DFT results

CsTlTaCl6 (space group P3m1, trigonal) was studied in r2SCAN, where its cell volume equals 262.4 Å³ and its number of atoms in the cell equals 9.

Within PBE, In2AlGaAs4 (space group Pm, monoclinic) is found to have a conventional cell volume of 211.4 Å³, a number of atoms in the cell of 8 and a volume per atom of 26.43 Å³.

Within r2SCAN+U, Ag4Cu3F10 (space group Immm, orthorhombic) is found to have a cell volume of 441.7 Å³ and a number of atoms in the cell of 34.

Within SevenNet-l3i5 (machine-learned potential), Ga4P2AsSb (space group P3m1, trigonal) is found to have a cell volume V of 188.0 Å³, a number of formula units Z of 1 and a volume per atom of 23.50 Å³.

Ga2AlP2As (space group Cm, monoclinic) was studied in PET-MAD-S 1.6 (machine-learned potential), where its volume of the unit cell (Z = 2) equals 253.8 Å³ and its volume per atom equals 21.15 Å³.

Ti3PtN (space group Pm-3m, cubic) was studied in r2SCAN, where its conventional cell volume (5 atoms) equals 67.90 Å³.

Fe3PtPd4Ni4 (space group Pmm2) was studied in PBE, where its unit-cell volume equals 158.1 Å³, its number of atoms in the cell equals 12 and its volume per atom equals 13.18 Å³.

Ta4AlSi (space group I422, tetragonal) was studied in rev-vdW-DF2, where its unit cell volume (Z = 2) equals 198.6 Å³.

Within GFN1-xTB (tight binding), InGaN2 (space group Pmc21, orthorhombic) is found to have a unit cell volume of 119.0 Å³, a number of atoms in the cell of 8 and a volume per atom of 14.87 Å³.

Within PBEsol, Co4GeSi3 (space group Pmc21) is found to have a unit-cell volume of 186.0 Å³, a number of formula units Z of 2 and a volume per atom of 11.63 Å³.

SrYAgSSe2 (space group Cmcm) was studied in r2SCAN, where its volume of the conventional unit cell (24 atoms) equals 591.1 Å³ and its volume per atom equals 24.63 Å³.

ScZn4Al (space group F-43m, cubic) was studied in PBEsol, where its unit cell volume equals 374.9 Å³, its number of atoms in the cell equals 24 and its volume per atom equals 15.62 Å³.

U2Pt3Si (space group P63/mmc, hexagonal) was studied in PBE, where its unit cell volume equals 215.8 Å³ and its number of formula units Z equals 2.

Within r2SCAN+rVV10, Cs2AgTaSe4 (space group Imm2, orthorhombic) is found to have a unit-cell volume (Z = 2) of 548.6 Å³.

RbTe (space group Pbam, orthorhombic) was studied in r2SCAN+rVV10, where its conventional cell volume (8 atoms) equals 308.7 Å³ and its volume per atom equals 38.59 Å³.

Within PBE, V2CO (space group R-3m, rhombohedral) is found to have a cell volume (hexagonal axes) of 112.3 Å³ and a number of formula units Z of 3.